Simulation summary

r2SCAN+rVV10 gives cubic YSb(100)/trigonal Hf₂N₂S(0001) (remark: this method failed a lab check: work of separation) a work of separation per unit area of 0.89 J/m². PBEsol gives TaNbV2O10 (space group Amm2) a hole conductivity effective mass (directional harmonic mean) of 1.756 m_0. r2SCAN+rVV10 predicts that AlSiTe₃ (space group P3̄1m, #162) has a vibrational free energy at 50 K of 31 meV/atom, a vibrational free energy at 100 K of 26 meV/atom, a vibrational free energy at 200 K of 4 meV/atom, a vibrational free energy at 298 K of -29 meV/atom, a vibrational free energy at 600 K of -171 meV/atom and a vibrational free energy at 1000 K of -419 meV/atom. r²SCAN predicts that the Sn_{Ti} defect in Rb₂TiF₅ (space group P4/mmm, #123) (1/4 substitution) has a cell length a of 6.324 angstrom, a lattice constant c of 4.116 angstrom, an average distance from the impurity site to the 6 nearest atoms of 2.321 angstrom and a change in average atomic volume of 5.953 %. PBEsol predicts that MgGeN₂ (space group I4̄2d, #122) has an incompressibility of 157 GPa. HSE06 gives In4AlP3As2 (space group Imm2) (on the lattice of Ga4AlP3As2) a calculated E_gap of 1.47 eV. r2SCAN+rVV10 gives RhGeTe₃ (space group R3̄, #148) an EFG tensor eigenvalue V_zz for Rh of 0.53 ×10²¹ V/m², a η of the EFG at Rh of 0.00, an EFG tensor eigenvalue V_zz for Ge of -7.21 ×10²¹ V/m², a η of the EFG at Ge of 0.00, a magnitude of the Ge quadrupole coupling constant of 34.2 MHz and a highest pure quadrupole resonance frequency of germanium of 5.70 MHz. r²SCAN gives C_Si at the C54-TiSi₂(311)/Si(111) interface (1.3×10¹⁴/cm²) (remark: another sort of site lies lower; the contact is strongly strained; a lone dopant may differ; an idealized interface; this method failed its lab check) an E(Si site, interior of Si) − E(main interface site) of 0.80 eV, a relative energy ΔE (Si site, Si atomic layer 6, main interface site = 0) of 0.73 eV, an energy for Si-site substitution in the third atomic layer of Si with respect to the main interfacial site of 0.29 eV, an E_rel (substitutional, Si atomic layer 2, main interface site = 0) of 0.00 eV, a total energy with the impurity replacing Si in the first atomic layer of Si minus that with it at the main interface site of 0.17 eV and a −E_seg for a dopant on the Si site in bulk C54-TiSi₂, with E_seg = E(main interface site) − E(bulk) of 2.02 eV. r²SCAN gives Y₂Pd₅Zn₅ (space group Pmmm, #47) a volume per atom of 17.0 Å³ per atom. r²SCAN gives Hf₄AuGaC₂ (space group P6̄m2, #187) a ⟨ε_2^inter⟩ (800–2500 nm) of 28. r²SCAN predicts that Fe2RuGaC (space group P4/mmm) has a minimum iron–carbon bond distance d_min of 1.91 angstrom, a minimum ruthenium–carbon bond distance d_min of 2.02 angstrom and a minimum ruthenium–gallium bond distance d_min of 2.70 angstrom. r²SCAN predicts that Cr₂Mn₃Ga (space group P3̄m1, #164) has a maximum local moment m_max of 3.71 μ_B, a magnetization of 0.63 T and a magnitude of the spin polarization at the Fermi level of 20 %. HSE06 predicts that (O₂)Bi₂F₆ (space group Cmce, #64) has a calculated lowest direct bandgap of 4.00 eV and a calculated band gap with SOC of 3.85 eV. HSE06 gives the RuAl₂ (001) surface (space group Fddd, #70) (RuAl₂-terminated, with RuAl₂ beneath, from the bulk band edges) a CBM depth below vacuum of 3.53 eV. r²SCAN gives BiInTa2O8 (space group P-1) (at 600 K) a frequency ω at which the normalized cumulative κ_L reaches 50% of 56 cm⁻¹ and a frequency ω at which the normalized cumulative κ_L reaches 90% of 408 cm⁻¹. r²SCAN gives Rb₃Pd₂F₇ (space group I4/mmm, #139) a volume per atom of 17.3 Å³ per atom.